Simulation summary

[r2SCAN] potarite (PdHg) [P4/mmm]: mean on-site force constant Φii of Pd = 77 N/m, mean on-site force constant Φii of Hg = 104 N/m
[r2SCAN+rVV10 with HSE06 band edges] litharge (lead monoxide), F(O) (remark: further charges may be stable): (0/+1) charge transition level above the VBM = 1.87 eV, (0/+1) charge transition level below the CBM = 0.02 eV